{"compound": "TiCrMn", "space_group": "I4mm", "method": "PET-OMat-S (machine-learned potential)", "B0 [GPa]": 181}
{"compound": "La8Au2Si", "space_group": "C2/m", "method": "r2SCAN", "modulus of rigidity [GPa]": 15.7, "modulus of elasticity [GPa]": 41.2, "negative ratio of transverse to axial strain": 0.31, "density [g/cm³]": 7.47, "bulk modulus −V(∂P/∂V) [GPa]": 35.4, "universal anisotropy index A^U": 0.52}
{"compound": "Sr6Ag2Ga", "space_group": "Fmmm", "method": "r2SCAN", "stiffness matrix element C11 [GPa]": 40.3, "stiffness matrix element C12 [GPa]": 10.8, "stiffness matrix element C13 [GPa]": 16.0, "stiffness matrix element C22 [GPa]": 34.5, "stiffness matrix element C23 [GPa]": 10.8, "stiffness matrix element C33 [GPa]": 40.2}
{"compound": "fcc Co(111) grown on CoSi2(111)", "method": "r²SCAN+rVV10", "interfacial work of separation [J/m^2]": 3.87, "shortest nearest-neighbour distance across the interface [Å]": 2.22, "work function of the film minus that of the substrate [eV]": 0.0118}
{"compound": "manganese disilicide (MnSi2)", "space_group": "P4/mmm", "method": "r2SCAN", "closest Si–Si contact distance [Å]": 2.35, "nearest-neighbour Mn–Si distance [Å]": 2.38}
{"compound": "Mo3CrC3", "space_group": "Pmn2_1", "method": "r2SCAN", "remark": "the magnetic order is undecided", "maximum local magnetic moment [Bohr magnetons]": 0.29, "saturation magnetisation μ_0M_s [T]": 0.00, "unsigned degree of spin polarisation at EF [%]": 0.00, "energetic preference for ferromagnetism over the lowest-lying alternative ordering [meV per magnetic atom]": 0.0}
{"compound": "CuScHfSe4", "space_group": "Imma", "system": "Nb on Hf's site", "method": "r²SCAN with HSE06 band edges", "ZPL energy for electron capture by the +1 charge state [eV]": 0.33, "relaxation energy E_rel (electron capture, initial charge +1) [eV]": 0.24, "mean phonon energy ħω for electron capture at q = +1 [meV]": 18, "lower bound on the Huang–Rhys factor S for electron capture in charge state +1": 13.3, "classical barrier for electron capture by multiphonon emission at a center of charge +1 [eV]": 0.01}
{"compound": "KSmS2(10-11)", "space_group": "R-3m", "system": "terminated by half a plane of K over S, from the bulk band edges", "method": "HSE06", "remark": "4f levels left out", "surface IP [eV]": 5.20}